Formula	Space group	Case	Functional	Remark	Result
ordered Ge0.5Si0.5O2	Cmmm, no. 65	-	DFT-r2SCAN	-	θ_D^el 943.7 K
FeNi2Zn	Cmmm	-	DFT-r2SCAN	-	magnetization 1.03 T; electron spin polarisation at ε_F -32 %
CoGd7I12	P1, no. 1	at 300 K	r²SCAN+rVV10	-	a-axis lattice thermal conductivity 0.63 W/m·K; lattice thermal conductivity along [010] 0.63 W/m·K; phonon thermal conductivity parallel to c 0.65 W/m·K
Ir2Ca2Ge	C2/c, no. 15	-	DFT-r2SCAN	-	unscreened intraband plasma energy 2.12 eV; minimum unscreened plasma energy over polarizations 1.17 eV; lowest plasmon energy ħω_pl 13.44 eV; total solar absorptance of an opaque surface 54 %; T_lum (film thickness 10 nm) 30 %; bandwidth of hyperbolic dispersion 0.00 eV
α-CaB2H8	Fddd, no. 70	negative charge carriers (e⁻)	HSE06+SOC	-	Seebeck coefficient (1e+18 cm⁻³ doping, 900 K) -586 μV/K; Seebeck coefficient (1e+19 cm⁻³ doping, 900 K) -389 μV/K; Seebeck coefficient (1e+20 cm⁻³ doping, 900 K) -200 μV/K; Seebeck coefficient (1e+21 cm⁻³ doping, 900 K) -66 μV/K
ordered Mg0.5Zn0.5Se	Pmn21, no. 31	Se_i, in the growth that favours it most	r²SCAN+rVV10 with HSE06 band edges	-	formation energy in the +2 charge state with the Fermi level at the valence band maximum 1.13 eV; formation energy in the +1 charge state with the Fermi level at the valence band maximum 0.94 eV; formation energy in the 0 charge state with the Fermi level at the valence band maximum 1.47 eV; formation energy in the -1 charge state with the Fermi level at the valence band maximum 4.44 eV; formation energy in the -2 charge state with the Fermi level at the valence band maximum 6.91 eV
ZnCrB2O6	R-3, no. 148	-	r²SCAN+U shifted to the HSE06 gap	-	RI (long-wavelength limit) 2.30; ε_∞ 5.28; refractive index at a wavelength of 589 nm 3.18; Δn (long-wavelength limit) 0.114; refractive-index anisotropy at 589 nm 0.281; photon energy hν at the 1 per micron onset of direct absorption 2.21 eV
Sn5GaMn6Zr	P-6m2, no. 187	-	r²SCAN+DMFT at 600 K with a fixed double counting, paramagnetic	-	DMFT-calculated electronic gap of the paramagnet 0.0 eV; highest DMFT-calculated instantaneous local moment along the quantization axis 3.14 Bohr magnetons; long-time μ_loc (DMFT) 2.73 Bohr magnetons
Y2SrS4	Pnma, no. 62	Zr_Y, site 4c at 0.08 0.25 0.9	r²SCAN with HSE06 band edges	further charges may be stable	(+1/0) level relative to the valence band maximum 2.26 eV; donor ionization energy (+1/0) 0.50 eV
Ga2IrRuY	I-4m2, no. 119	-	DFT-r2SCAN	-	unscreened intraband plasma energy 2.40 eV; minimum unscreened plasma energy over polarizations 1.94 eV; lowest plasmon energy ħω_pl 15.96 eV; total solar absorptance of an opaque surface 45 %; T_lum (film thickness 10 nm) 28 %; bandwidth of hyperbolic dispersion 0.00 eV
Ag2NdGe2	I4/mmm, no. 139	-	DFT-r2SCAN	-	B_0 91 GPa
RuB2/InGaP2(110) interface	-	-	DFT-r2SCAN	-	interfacial energy σ 0.72 J/m2